{"compound": "Ba3Pd2Au3", "space_group": "Cmcm", "system": "wavelength: 633, thickness: 10", "method": "PBEsol", "minimum plasma energy over polarizations [eV]": 2.02, "ratio of the two largest principal plasma energies (smaller/larger)": 0.93, "R at 633 nm [%]": 41, "−ε1/ε2 at 633 nm": 0.00, "CIE 1976 lightness (L*)": 70, "red–green coordinate a*": -2}
{"compound": "cubic Ge2Pt", "space_group": "Fm-3m", "system": "wavelength: 830, thickness: 10", "method": "r²SCAN", "minimum plasma energy over polarizations [eV]": 6.23, "ratio of the two largest principal plasma energies (smaller/larger)": 1, "R at 830 nm [%]": 59, "−ε1/ε2 at 830 nm": 0.16, "CIE 1976 lightness (L*)": 78, "red–green coordinate a*": -2}